Simulation summary

Pd6Cu2Ge in C2/m / r2SCAN / CIELAB lightness L*: 84 / colour parameter a*: 0.00 / b* (CIELAB color): 6 / CIE 1976 a,b chroma: 6
film of GeO2 (110) [P42/mnm] on CuInS2 (101) [I-42d] / r2SCAN+rVV10 / work of separation (WoS): 1.02 J m-2 / shortest distance across the interface: 2.21 angstrom / interfacial dipole: 0.865 eV
Ga3AsTe2Se in Cm / r2SCAN and r2SCAN+rVV10 (remark: signs depend on the cell's orientation) / ionic contribution to the electro-optic coefficient r42: 0.03 pm/V / ionic contribution to the electro-optic coefficient r23: -0.03 pm/V / ionic contribution to the electro-optic coefficient r31: 0.05 pm/V / ionic contribution to the electro-optic coefficient r53: -0.28 pm/V / ionic contribution to the electro-optic coefficient r21: 0.51 pm/V / ionic contribution to the electro-optic coefficient r62: 0.06 pm/V
ScCu9In2 in #166 / r2SCAN / EFG V_zz (Sc): 2.57 ×10²¹ V/m² / Sc-site field-gradient asymmetry parameter: 0.00 / size of the Sc NMR quadrupolar coupling C_Q: 13.7 MHz / highest Sc NQR frequency: 2.93 MHz / EFG V_zz (In): 0.65 ×10²¹ V/m² / In-site field-gradient asymmetry parameter: 0.00
Tl5AcTe4 in #12 / r2SCAN+rVV10 / E above hull: 47 meV/atom / atomization energy per atom: 3.26 eV atom⁻¹ / density ρ: 8.12 g/cm3 / heat of formation with spin-orbit effects included: -0.648 eV atom⁻¹
C2/c YNbO4(010) on C2/c Nb2O5(111) / r2SCAN+rVV10 / work of separation (WoS): 0.899 J m-2 / shortest distance across the interface: 2.09 angstrom / interfacial dipole: -0.301 eV
Ac2AsH3 in C2/m / HSE06 / calculated electronic band gap: 1.77 eV
CaScAgIn in #216 / r2SCAN / elastic constant C11: 69.6 GPa / elastic constant C12: 52.4 GPa / elastic constant C44: 39.6 GPa
Cr2Ga in #139 / r2SCAN / density ρ: 7.07 g/cm3 / E_hull (compound itself excluded from the hull): 9 meV/atom / atomization energy per atom: 3.34 eV atom⁻¹ / DOS at E_F: 0.23 per eV per atom
CoTa2S6 in #12 / r2SCAN+rVV10 / EFG V_zz (Co): 8.86 ×10²¹ V/m² / Co-site field-gradient asymmetry parameter: 0.64 / size of the Co NMR quadrupolar coupling C_Q: 90.0 MHz / highest Co NQR frequency: 18.4 MHz / EFG V_zz (Ta): -15.3 ×10²¹ V/m² / Ta-site field-gradient asymmetry parameter: 0.56
CsK2PuI6 in #146 / r2SCAN+rVV10 shifted to the HSE06 gap / direct optical absorption onset E_onset at 1 μm⁻¹: 4.03 eV / calculated absorption threshold measured from the band-gap energy: 1.06 eV / direct optical absorption onset E_onset at 10 μm⁻¹: 5.35 eV / direct absorption coefficient at 589 nm: 0.00 per μm / maximum theoretical PV efficiency for a 0.5-micrometer-thick absorber (direct absorption only): 0.6 %
Rb3GaS3 in #12 / r2SCAN+rVV10 / density of states effective mass for electrons: 0.34 mₑ / effective DOS N_c (T = 300 K): 5e+18 per cm³ / splitting between the lowest and second-lowest conduction bands: 0.88 eV / valence-band hole effective mass: 6.7 mₑ / DOS effective mass m*_DOS (holes): 5.9 mₑ / valence band effective density of states N_v at 300 K: 3.6e+20 per cm³
Zr2NbC2N in #139 / r2SCAN / mean atomic volume: 12.2 Å3/atom
Nd2MoO6 in #142, at 600 K / r2SCAN / frequency below which phonons contribute 50% of κ_L: 88 1/cm / frequency below which phonons contribute 90% of κ_L: 504 1/cm
LiLa4CuO8 in #65 / r2SCAN shifted to the HSE06 gap / zero-frequency electronic refractive index: 2.15 / electronic dielectric constant: 4.62 / refractive index n (λ = 589 nm): 2.22 / long-wavelength Δn: 0.095 / Δn(589 nm): 0.133 / Abbe number V_d: 19
ScPt2Si2 in #139 / LDA / density of states within about 0.2 eV of the Fermi energy: 0.555 states/eV per atom
Tl6TeS2 in #157 / r2SCAN+rVV10 / E_exf per unit area: 23.5 meV/Å^2 / E_exf per atom: 117 meV/atom / vacuum level difference between the two sides of the monolayer: 0.11 eV
Cs2PbF5 in #71 / r2SCAN / density of states at the Fermi level: 0.14 per eV per atom
Ba2Mg4GaGe3 in #115 / r2SCAN / bare intraband plasma frequency ħω_p: 3.47 eV / minimum unscreened ħω_p over polarizations: 1.21 eV / lowest plasmon energy ħω_pl: 11.77 eV / solar energy absorption of an opaque layer: 51 % / T_vis of a 10 nm film: 32 % / hyperbolic bandwidth: 0.00 eV
Ca8Pt2Au in Cm / r2SCAN / mean Bader atomic volume of calcium: 20.1 Å3 / mean Bader atomic volume of platinum: 59.1 Å3 / mean Bader atomic volume of gold: 57.5 Å3
Sr2Ca2BiSbO in #107, mobile electrons / r2SCAN+SOC (remark: The undoped crystal's own electrons and holes change the coefficient by 10 μV/K or more up to 10¹⁸ per cm³ at 900 K, and the second set's often at heavier doping and lower temperature too. Those values hang on the gap, and on giving electrons and holes the same relaxation time. r2SCAN usually makes a gap too narrow. HSE06 gives these bands a gap of 0.90 eV) / thermopower at 300 K for a doping level of 1e+18 cm⁻³: -329 μV K⁻¹ / thermopower at 300 K for a doping level of 1e+19 cm⁻³: -149 μV K⁻¹ / thermopower at 300 K for a doping level of 1e+20 cm⁻³: -44 μV K⁻¹
(110)-oriented VWCr2 surface in #225, 4.2 Å film / r2SCAN / γ_surf: 3.35 J m-2
gamma-MnS in #186 / HSE12s (remark: not the ground state) / highest spin moment of any atom: 4.576 μ_B [measured: ordered moment = 5 μB (wurtzite, for Mn)]
SrCaYRuO6 in #7 / r2SCAN / distance between the nearest ruthenium and oxygen atoms: 1.95 angstrom / distance between the nearest yttrium and oxygen atoms: 2.22 angstrom / distance between the nearest calcium and oxygen atoms: 2.38 angstrom / distance between the nearest strontium and oxygen atoms: 2.47 angstrom
C3H8NNaO6S in #14 / r2SCAN+SOC / valence-band spin splitting: 0.00 meV / k-linear spin-splitting coefficient of the valence band: 0.00 eV Å / conduction-band spin splitting Δ_c: 0.00 meV / spin-splitting coefficient α_CB: 0.00 eV Å
MgAl2SnO6 in #146 / HSE06 / E_form: -2.65 eV atom⁻¹
Zr6O2N in Pnnm, neutral N vacancy, N-rich / r2SCAN / E_form: 3.89 eV
CaTa6C3S6 in #12 / r2SCAN / wavelength of the reflectance dip: 670 nm / minimum reflectance of the dip: 24 %
Y2InGe2 in #65 / r2SCAN / hyperbolic bandwidth: 0.00 eV / mean imaginary part of the interband dielectric function from 800 to 2500 nm: 34
Y4AuGaO in #63 / r2SCAN / mean Bader atomic volume of yttrium: 17.1 Å3 / mean Bader atomic volume of gold: 40.2 Å3 / mean Bader atomic volume of gallium: 37.7 Å3 / mean Bader atomic volume of oxygen: 13.2 Å3
TaNb2VIr4Ge4 in #6 / r2SCAN / mean atomic volume: 15.4 Å3/atom
Ca2GeSe3 in Immm / r2SCAN+rVV10 / net magnetization: 0.00 μB per atom